crystal, symmetry, case, theory, remark, result
Ba2TlPCl2, P-6m2, -2.25% uniaxial strain along [1-100], rev-vdW-DF2, -, cell volume per atom 34.9 Å^3/atom
FeNiAs6, C2/m, -, DFT (r2SCAN), -, mean atoms-in-molecules (AIM) basin volume for Fe 11.1 Å^3; mean atoms-in-molecules (AIM) basin volume for Ni 11.9 Å^3; mean atoms-in-molecules (AIM) basin volume for As 19.4 Å^3
GaP3O9, P21/c, -, DFT (r2SCAN), -, mean atoms-in-molecules (AIM) charge on Ga 2.17 e; mean atoms-in-molecules (AIM) charge on P 3.90 e; mean atoms-in-molecules (AIM) charge on O -1.54 e
Ba4Ta2O9, P-3c1, -, DFT (r2SCAN), -, r²SCAN bandgap excluding SOC 4.23 eV
cubic Sc3InN(111) on a rhombohedral Ca2Pt3O8(0001) substrate, -, -, r2SCAN+rVV10, this method failed a lab check: work of separation, W_sep 7.91 J m⁻²
LaCu4Al, Cmmm, -, DFT (r2SCAN), -, cell volume per atom 16.2 Å^3/atom
Ti3PdN, Cmcm, -, DFT (r2SCAN), -, unscreened Drude plasma energy 3.03 eV; minimum unscreened plasma energy over polarizations 2.60 eV; lowest plasmon energy 13.43 eV; localized surface plasmon resonance quality factor −ε1/ε2 at 633 nm 0.11; solar absorptivity of the opaque material 42 %; fraction of daylight transmitted by a 10-nm-thick film 26 %
Y2MnO2Se2, Cmc21, -, DFT (r2SCAN), -, splitting between the top valence band and the next same-spin band 0.32 eV
Fe13Ge3, Pm-3m, -, MS1, -, magnetic moment 1.73 μB per atom
ZrNbBi, I4/mmm, -, PET-OMat-S (machine-learned potential), -, GH 14.76 GPa; aggregate Young's modulus Y (VRH) 42.17 GPa; single-crystal elastic constant C11 103.1 GPa; single-crystal elastic constant C12 92.64 GPa; single-crystal elastic constant C13 82.26 GPa; single-crystal elastic constant C33 185.8 GPa
hexagonal BaNiO3(10-10) on a trigonal SiO2(10-10) substrate, -, -, r2SCAN+rVV10, -, closest atomic contact across the interface 1.69 Å
PtHgF6, R-3, -, DFT (r2SCAN), -, cell volume per atom 14.1 Å^3/atom
LaHg3, P63/mmc, -, DFT (r2SCAN), -, reflectance at 450 nm 44 %; reflectance at 550 nm 50 %; reflectance at 633 nm 64 %; reflectance at 650 nm 66 %
LaPrH2Cl4, P-6m2, -, r2SCAN+rVV10, -, average electron effective mass 4.80 m_0
BaInAlTe4, P4/nbm, -, r2SCAN and r2SCAN+rVV10, -, static relative permittivity 10.1
antifluorite Mg2Si, -, "Mg 2p core level, reference: magnesium, in space group 194", DFT (r2SCAN), -, core-level binding energy referenced to the VBM 49.92 eV; ΔBE 0.42 eV; initial-state BE shift -0.19 eV; final-state contribution to the core-level shift 0.61 eV
Sc2AsPO6, R3m, -, SOGGA11, -, ΔEf -2.16 eV/atom
Rh4B3, R-3m, -, DFT (r2SCAN), -, reflectance at 450 nm 45 %; reflectance at 550 nm 49 %; reflectance at 633 nm 52 %; reflectance at 650 nm 53 %
In2Nb3Se4S2, P-6m2, -, r2SCAN+rVV10, -, "absorption cross section per particle volume (C_abs/V) for a small sphere immersed in water, 400 to 700 nm 9.0 μm²/μm³; absorption cross section per particle volume (C_abs/V) for a small sphere immersed in water, 700 to 1350 nm 5.2 μm²/μm³"
YBiO3, R3c, interstitial Y, r2SCAN with HSE06 band edges, -, 0–0 transition energy for hole capture starting from charge state +2 2.69 eV; reorganization energy for hole capture by the q = +2 defect 1.64 eV; average phonon energy for hole capture in charge state +2 24 meV; lower limit on the Huang–Rhys factor for hole capture by a center of charge +2 67.2; classical barrier for nonradiative hole capture in charge state +2 0.17 eV; emission peak energy for radiative hole capture in charge state +2 1.05 eV
YMo3B7, Pnma, -, DFT (r2SCAN), -, closest B–B contact distance 1.75 Å; dNN(Mo–B) 2.23 Å; dNN(Y–B) 2.69 Å
CsKAs2P, Fmmm, -, r2SCAN+rVV10, -, Cs 5p orbital occupancy per atom 6.0; normalized first moment of the occupied Cs 5p projected density of states about the VBM -9.71 eV; K 3p orbital occupancy per atom 6.0; normalized first moment of the occupied K 3p projected density of states about the VBM -14.71 eV; As 4s orbital occupancy per atom 1.7; normalized first moment of the occupied As 4s projected density of states about the VBM -10.91 eV
RuZn3, I4/mmm, -, DFT (r2SCAN), -, unscreened Drude plasma energy 4.83 eV; minimum unscreened plasma energy over polarizations 4.38 eV; lowest plasmon energy 15.55 eV; solar absorptivity of the opaque material 49 %; fraction of daylight transmitted by a 10-nm-thick film 30 %; hyperbolic spectral bandwidth Δ(ħω) 0.00 eV
In2Sn2Bi3, Cmmm, -, r2SCAN+rVV10, -, "absorption cross section per particle volume (C_abs/V) for a small sphere immersed in water, 400 to 700 nm 7.0 μm²/μm³; absorption cross section per particle volume (C_abs/V) for a small sphere immersed in water, 700 to 1350 nm 1.3 μm²/μm³"
Pbca ZnAs(010) on Pm-3m SrTiO3(110), -, -, r2SCAN+rVV10, -, W_sep 0.45 J m⁻²; closest atomic contact across the interface 1.82 Å; interface dipole Δ 0.04 eV
perovskite-type YRh3B, Pm-3m, -, DFT (r2SCAN), -, root-mean-square displacement of Y along one axis at 0 K 0.037 Å; root-mean-square displacement of Rh along one axis at 0 K 0.035 Å; root-mean-square displacement of B along one axis at 0 K 0.057 Å
MnFe7, Fm-3m, -, OFR2, doubtful: it includes the strain energy of another functional's geometry, ΔEf 0.22 eV/atom
Rb2Hg2PtBr8, C2/m, -, r2SCAN+rVV10, -, cell volume per atom 31.2 Å^3/atom
In3GaP3Sb, Pm, -, DFT (PBEsol), -, incompressibility 61 GPa
amorphous Ta85La15 oxide, -, -, r2SCAN with HSE06's shift, a learned potential made the glass, calculated optical band gap Eg from the Tauc plot 4.774 eV; real part of the refractive index at 633 nm 2.064
Nb2CrMn, P4/mmm, -, DFT (r2SCAN), -, density of states within about 0.4 eV of the Fermi energy 0.690 states/eV per atom
Sr2Ir2GaGe, P4mm, -, DFT (r2SCAN), -, calculated Eg^SOC 0.00 eV